{"compound": "Ga2AlB2As5", "space_group": "R3m", "method": "r2SCAN0+SOC", "volume of the conventional unit cell (hexagonal axes, Z = 3) [Å³]": 563.6, "volume per atom [Å³]": 18.79}
{"compound": "AsS2", "space_group": "C2", "method": "rVV10", "unit-cell volume (24 atoms) [Å³]": 567.8, "volume per atom [Å³]": 23.66}
{"compound": "Ni11AuSn4Te8", "space_group": "P6_3/mmc", "method": "LDA", "volume of the conventional unit cell (48 atoms) [Å³]": 885.6}
{"compound": "Mg2SnSe4", "space_group": "I-42m", "method": "r²SCAN", "cell volume [Å³]": 404.4, "number of formula units Z": 2}
{"compound": "CsIF6", "space_group": "R-3m", "method": "r²SCAN", "cell volume V (hexagonal axes, 24 atoms) [Å³]": 475.6}
{"compound": "Y13Ru2", "space_group": "P-1", "method": "r²SCAN", "cell volume V [Å³]": 467.4, "number of atoms in the cell": 15, "volume per atom [Å³]": 31.16}
{"compound": "Mn2MoAl", "space_group": "Fm-3m", "method": "r²SCAN", "unit cell volume [Å³]": 231.5, "number of atoms in the cell": 16}
{"compound": "Ca2ZnGe3H2", "space_group": "Pm", "method": "PBE", "unit-cell volume [Å³]": 142.9, "number of atoms in the cell": 8}